Computed values

DFT (PBEsol) predicts that Er4GaS2 (space group Cmcm) has a phonon-limited resistivity along the most conductive direction at 300 K of 53.71 μΩ·cm, an electrical resistivity anisotropy ratio (max/min) of 2.98, a ρph(77 K) from Ziman's resistivity formula of 15.59 μΩ·cm, a phonon-limited TCR at 300 K of 0.353 % per K, a Drude scattering time τ at 300 K of 10.3 fs and a ħω_p (PBEsol) of 2.44 eV.